Computed values

Formula & Space group & Case & Method & Work function [eV] \\
\hline
MgHf4Zn5 & P4/mmm & (110) surface, 9.1 Å film & r²SCAN & 4.2 \\
YPtPdIn & F-43m & (110) surface, 9.5 Å film & r²SCAN+SOC & 3.6 \\
CaMg4Ag & Pmma, #51 & (100) surface, top layer CaMgAg, then Mg & r²SCAN & 3.4 \\
ScCoSn & Pnma, #62 & (101) surface & r²SCAN & 3.8 \\